BaCaMgTe$_{3}$ (Cmcm)
functional: DFT (r2SCAN)
computed band gap E$_{g}$: 1.93 eV

Tl$_{2}$TiGe$_{3}$O$_{9}$ (P6$_{3}$/m)
functional: hybrid DFT (HSE06)
computed band gap E$_{g}$: 4.01 eV

IrPt$_{2}$ (P$\bar{3}$m1), (10$\bar{1}$0)-oriented surface, film 21.5 angstroms in thickness
functional: r2SCAN+SOC
computed band gap E$_{g}$: 0.00 eV

nickel(II) perrhenate (C2/m)
functional: hybrid DFT (HSE06)
computed band gap E$_{g}$: 4.69 eV

trimagnesium diarsenate (P2$_{1}$/c)
functional: hybrid DFT (HSE06)
computed band gap E$_{g}$: 5.98 eV

BiInS$_{2}$ (R$\bar{3}$m)
functional: r2SCAN+rVV10
computed band gap E$_{g}$: 0.00 eV

Cs$_{2}$MgPbS$_{4}$ (I$\bar{4}$2m)
functional: DD-RSH-CAM
computed band gap E$_{g}$: 3.44 eV

AgNiAlF6 (P-31c)
functional: r2SCAN+U
computed band gap E$_{g}$: 3.29 eV

CrRhAs$_{2}$ (Pmn2$_{1}$)
functional: DFT (r2SCAN)
computed band gap E$_{g}$: 0.00 eV

Cs$_{2}$TiBr$_{4}$Cl$_{2}$ (C2/m)
functional: r2SCAN+rVV10
computed band gap E$_{g}$: 1.85 eV

Na$_{2}$V$_{3}$F$_{8}$ (C2/m)
functional: hybrid DFT (HSE06)
computed band gap E$_{g}$: 3.49 eV

In3GaO6 (Ia-3)
functional: GW (G0W0@r2SCAN)
computed band gap E$_{g}$: 3.07 eV

LuTeBr (Pmmn)
functional: r2SCAN+rVV10
computed band gap E$_{g}$: 1.50 eV

Lu2CCl2 (R-3m), sheet, 1 layer
functional: DFT (r2SCAN)
computed band gap E$_{g}$: 1.26 eV

ReS2O9Cl (P-1)
functional: r2SCAN+rVV10
computed band gap E$_{g}$: 2.89 eV

LaCoAl (Pbcm), (100)-oriented surface, film 16.7 angstroms in thickness
functional: DFT (r2SCAN)
computed band gap E$_{g}$: 0.00 eV